Calculated properties

Task: estimate the r²SCAN+rVV10 result for LiTaO₃(112̄0) with a TiAlN₂(001) [rock salt (100)] overlayer.
Answer: shortest interfacial contact distance 1.79 Å and interfacial dipole shift -0.74 eV

Q: What does r²SCAN+rVV10 give for ThO₂(111) with a NbSi₂(0001) overlayer?
A: The shortest interfacial contact distance is 1.76 Å and the interfacial dipole shift is 1.13 eV.

Q: What does r²SCAN+rVV10 give for rhombohedral Al₂O₃(011̄2) with a Mo₃Ga(100) overlayer?
A: The shortest interfacial contact distance is 2.15 Å and the interfacial dipole shift is 0.64 eV.

Task: estimate the r²SCAN+rVV10 result for YNbO₄(010) with a Bi₃Se₄(0001) overlayer.
Answer: shortest interfacial contact distance 3.07 Å and interfacial dipole shift -0.229 eV

Task: estimate the r²SCAN+rVV10 result for Ti(0001) with an YB₁₂(111) overlayer.
Answer: shortest interfacial contact distance 2.16 Å

Q: What does r²SCAN+rVV10 give for PrNbO₄(010) with an Au(110) overlayer, lattice match 3?
A: The shortest interfacial contact distance is 2.29 Å and the interfacial dipole shift is 0.682 eV.